cubic Zr₂Nd₂O₇ (space group Fd3̄m, cubic) by r2SCAN -> Cv(50 K) 42 J/(mol K), Cv(100 K) 100 J/(mol K), Cv(200 K) 180 J/(mol K), Cv(298 K) 220 J/(mol K), Cv(600 K) 257 J/(mol K), Cv(1000 K) 268 J/(mol K) [experiment: heat capacity 223.39 J/(mol K) (298 K)]
Sr3FeN3 (space group Cmcm) by r2SCAN -> Cv(50 K) 35.0 J/(mol K), Cv(100 K) 83.3 J/(mol K), Cv(200 K) 129.5 J/(mol K), Cv(298 K) 149.1 J/(mol K), Cv(600 K) 166.6 J/(mol K), Cv(1000 K) 171.5 J/(mol K)
orthorhombic Hg₂GeO₄ (space group Fddd, orthorhombic) by r²SCAN+rVV10 -> Cv(50 K) 45.5 J/(mol K), Cv(100 K) 79.8 J/(mol K), Cv(200 K) 118.3 J/(mol K), Cv(298 K) 138.6 J/(mol K), Cv(600 K) 163.1 J/(mol K), Cv(1000 K) 170.1 J/(mol K)
monoclinic V₅RbS₈ (space group Cm, monoclinic) by r2SCAN -> Cv(50 K) 57 J/(mol K), Cv(100 K) 161 J/(mol K), Cv(200 K) 274 J/(mol K), Cv(298 K) 311 J/(mol K), Cv(600 K) 339 J/(mol K), Cv(1000 K) 346 J/(mol K)
rhombohedral Gd₇O₁₂ (space group R3̄, rhombohedral) by r2SCAN -> Cv(50 K) 87 J/(mol K), Cv(100 K) 201 J/(mol K), Cv(200 K) 346 J/(mol K), Cv(298 K) 407 J/(mol K), Cv(600 K) 454 J/(mol K), Cv(1000 K) 467 J/(mol K)
NZP-type CaTi₄P₆O₂₄ by r2SCAN -> Cv(50 K) 77 J/(mol K), Cv(100 K) 214 J/(mol K), Cv(200 K) 427 J/(mol K), Cv(298 K) 560 J/(mol K), Cv(600 K) 752 J/(mol K), Cv(1000 K) 822 J/(mol K)
Sr4GaRuO8 (space group Cmmm) by r2SCAN -> Cv(50 K) 53 J/(mol K), Cv(100 K) 141 J/(mol K), Cv(200 K) 242 J/(mol K), Cv(298 K) 288 J/(mol K), Cv(600 K) 330 J/(mol K), Cv(1000 K) 342 J/(mol K)
RbCdAuS2 (space group Pcca) by r²SCAN+rVV10 -> Cv(50 K) 61.0 J/(mol K), Cv(100 K) 88.5 J/(mol K), Cv(200 K) 111.0 J/(mol K), Cv(298 K) 118.0 J/(mol K), Cv(600 K) 123.0 J/(mol K), Cv(1000 K) 124.0 J/(mol K)
SnGeTe3 (space group P-31m) by r²SCAN+rVV10 -> Cv(50 K) 66.5 J/(mol K), Cv(100 K) 99.5 J/(mol K), Cv(200 K) 116.5 J/(mol K), Cv(298 K) 121.0 J/(mol K), Cv(600 K) 124.0 J/(mol K), Cv(1000 K) 124.5 J/(mol K)
Mg2SeBr2 (space group R-3m) by r²SCAN+rVV10 -> Cv(50 K) 40.0 J/(mol K), Cv(100 K) 82.5 J/(mol K), Cv(200 K) 110.5 J/(mol K), Cv(298 K) 118.0 J/(mol K), Cv(600 K) 123.0 J/(mol K), Cv(1000 K) 124.0 J/(mol K)
InOBr (space group Pmmn) by r²SCAN+rVV10 -> Cv(50 K) 21.3 J/(mol K), Cv(100 K) 39.6 J/(mol K), Cv(200 K) 57.6 J/(mol K), Cv(298 K) 65.4 J/(mol K), Cv(600 K) 72.0 J/(mol K), Cv(1000 K) 73.8 J/(mol K)
hexagonal Nb₄CaO₁₁ (space group P6₃22, hexagonal) by r2SCAN -> Cv(50 K) 42 J/(mol K), Cv(100 K) 122 J/(mol K), Cv(200 K) 240 J/(mol K), Cv(298 K) 302 J/(mol K), Cv(600 K) 368 J/(mol K), Cv(1000 K) 387 J/(mol K)
kesterite ZnAg₂SiSe₄ by r2SCAN -> Cv(50 K) 80.8 J/(mol K), Cv(100 K) 135.2 J/(mol K), Cv(200 K) 174.4 J/(mol K), Cv(298 K) 187.2 J/(mol K), Cv(600 K) 196.0 J/(mol K), Cv(1000 K) 198.4 J/(mol K)
CsCl-type IrY by r2SCAN -> Cv(50 K) 20.0 J/(mol K), Cv(100 K) 37.4 J/(mol K), Cv(200 K) 46.2 J/(mol K), Cv(298 K) 48.2 J/(mol K), Cv(600 K) 49.4 J/(mol K), Cv(1000 K) 49.8 J/(mol K)
tetragonal RuSmSi (space group P4/nmm, tetragonal) by r2SCAN -> Cv(50 K) 21.6 J/(mol K), Cv(100 K) 43.2 J/(mol K), Cv(200 K) 62.1 J/(mol K), Cv(298 K) 68.4 J/(mol K), Cv(600 K) 73.2 J/(mol K), Cv(1000 K) 74.1 J/(mol K)
C6H6N2O8U (space group Pc) by r²SCAN+rVV10 -> Cv(50 K) 58 J/(mol K), Cv(100 K) 124 J/(mol K), Cv(200 K) 212 J/(mol K), Cv(298 K) 276 J/(mol K), Cv(600 K) 405 J/(mol K), Cv(1000 K) 478 J/(mol K)
SiS2-type BeBr₂ by r²SCAN+rVV10 -> Cv(50 K) 27.3 J/(mol K), Cv(100 K) 42.3 J/(mol K), Cv(200 K) 57.3 J/(mol K), Cv(298 K) 64.8 J/(mol K), Cv(600 K) 72.0 J/(mol K), Cv(1000 K) 73.8 J/(mol K) [experiment: heat capacity 69.4 J/(mol K) (298 K)]
orthorhombic Ru₂CoBa₃O₉ (space group Cmcm, orthorhombic) by r²SCAN+U -> Cv(50 K) 66 J/(mol K), Cv(100 K) 152 J/(mol K), Cv(200 K) 255 J/(mol K), Cv(298 K) 304 J/(mol K), Cv(600 K) 354 J/(mol K), Cv(1000 K) 366 J/(mol K)
cubic AuCaSrSb (space group F4̄3m, cubic) by r²SCAN+rVV10 -> Cv(50 K) 57.2 J/(mol K), Cv(100 K) 83.6 J/(mol K), Cv(200 K) 95.2 J/(mol K), Cv(298 K) 97.6 J/(mol K), Cv(600 K) 99.2 J/(mol K), Cv(1000 K) 99.6 J/(mol K)
orthorhombic MgCaB₁₄ (space group Imma, orthorhombic) by r2SCAN -> Cv(50 K) 6 J/(mol K), Cv(100 K) 32 J/(mol K), Cv(200 K) 114 J/(mol K), Cv(298 K) 197 J/(mol K), Cv(600 K) 325 J/(mol K), Cv(1000 K) 370 J/(mol K)
hexagonal Sc₂H₃P₃O₉ (space group P6₃/m, hexagonal) by r2SCAN -> Cv(50 K) 46 J/(mol K), Cv(100 K) 107 J/(mol K), Cv(200 K) 192 J/(mol K), Cv(298 K) 246 J/(mol K), Cv(600 K) 337 J/(mol K), Cv(1000 K) 381 J/(mol K)
PtSnSe4 (space group C2/m) by r²SCAN+rVV10 -> Cv(50 K) 44.4 J/(mol K), Cv(100 K) 99.0 J/(mol K), Cv(200 K) 133.8 J/(mol K), Cv(298 K) 142.2 J/(mol K), Cv(600 K) 147.6 J/(mol K), Cv(1000 K) 148.8 J/(mol K)
orthorhombic Cu₂Pr₂O₅ (space group Pbam, orthorhombic) by r2SCAN -> Cv(50 K) 34.2 J/(mol K), Cv(100 K) 90.0 J/(mol K), Cv(200 K) 157.5 J/(mol K), Cv(298 K) 187.2 J/(mol K), Cv(600 K) 213.3 J/(mol K), Cv(1000 K) 220.5 J/(mol K)
triclinic AuSb₂H₄F₁₆ (space group P1̄, triclinic) by r²SCAN+rVV10 -> Cv(50 K) 115 J/(mol K), Cv(100 K) 221 J/(mol K), Cv(200 K) 345 J/(mol K), Cv(298 K) 412 J/(mol K), Cv(600 K) 497 J/(mol K), Cv(1000 K) 531 J/(mol K)